Calculated properties

Crystal  Space group  Method  Remark  Band gap of the r2SCAN run from which G0W0 starts [eV]
HgTl2GeTe4  I-42m, tetragonal  derived from DFT (r2SCAN)  -  0.17
Nb5TbK2O15  P4/mbm, tetragonal  derived from DFT (r2SCAN)  4f levels left out  2.43